{"compound": "ScCs2I5", "space_group": "I4mm", "method": "HSE06", "computed bandgap [eV]": 3.67}
{"compound": "Bi2MnSr", "space_group": "I4/mmm", "method": "r²SCAN+rVV10", "CIE 1976 lightness": 66, "CIE a*": -1, "CIELAB b*": -4, "CIE 1976 a,b chroma": 4}